When Tl<sub>4</sub>TiO<sub>4</sub> (I-4, tetragonal) is calculated with r2SCAN meta-GGA, the unit cell volume (18 atoms) is 373.0 Å³ and the volume per atom is 20.72 Å³.
When hexagonal Y<sub>2</sub>O<sub>3</sub> (P-3m1, trigonal) is calculated with PW91, the unit cell volume (Z = 1) is 68.79 Å³ and the volume per atom is 13.76 Å³.
We ran MACE-MPA-0 (machine-learned potential) on Sr<sub>2</sub>ZrRuO<sub>6</sub> (C2/m, monoclinic) and found that its unit cell volume (20 atoms) is 269.6 Å³.
When RbBi<sub>2</sub>IF<sub>6</sub> (P-3m1, trigonal) is calculated with r²SCAN+rVV10, the unit cell volume is 182.6 Å³, the number of atoms in the cell is 10 and the volume per atom is 18.26 Å³.
When Na<sub>3</sub>SmTm<sub>2</sub>O<sub>6</sub> (C2/m, monoclinic) is calculated with r2SCAN meta-GGA, the unit cell volume (24 atoms) is 328.6 Å³.
When NbWS4 (Cm) is calculated with optB88-vdW, the unit cell volume (12 atoms) is 225.5 Å³ and the volume per atom is 18.79 Å³.
We ran DFT (PBEsol) on LaFeSi (P4/nmm, tetragonal) and found that its unit cell volume (Z = 2) is 115.0 Å³.
We ran r2SCAN meta-GGA on Y<sub>2</sub>Rh<sub>2</sub>Sb (Immm, orthorhombic) and found that its unit cell volume is 211.0 Å³, its number of atoms in the cell is 10 and its volume per atom is 21.10 Å³.
When Mg<sub>4</sub>Ag<sub>4</sub>Bi<sub>3</sub>Sb (I4mm, tetragonal) is calculated with r2SCAN meta-GGA, the unit cell volume is 558.0 Å³ and the number of atoms in the cell is 24.
When Al<sub>6</sub>As<sub>5</sub>P (Cm, monoclinic) is calculated with DFT (PBE), the unit cell volume (Z = 2) is 553.5 Å³ and the volume per atom is 23.06 Å³.
We ran r²SCANh on cohenite (Fe<sub>3</sub>C) and found that its unit cell volume is 160.0 Å³ and its number of formula units Z is 4.
When MgZrPdIn (F-43m, cubic) is calculated with SOGGA, the unit cell volume is 300.0 Å³, the number of formula units Z is 4 and the volume per atom is 18.75 Å³.
We ran r2SCAN meta-GGA on ZrV4W (F-43m) and found that its unit cell volume is 364.1 Å³ and its number of atoms in the cell is 24.
We ran DFT (PBE) on KNiFeAs2 (I-4m2) and found that its unit cell volume (10 atoms) is 200.1 Å³.
We ran HSE06 hybrid DFT on CuNiZn2Si (P2/m) and found that its unit cell volume (Z = 2) is 135.6 Å³.
When LiPt2Zn (P-6m2) is calculated with r2SCAN meta-GGA, the unit cell volume is 56.76 Å³, the number of formula units Z is 1 and the volume per atom is 14.19 Å³.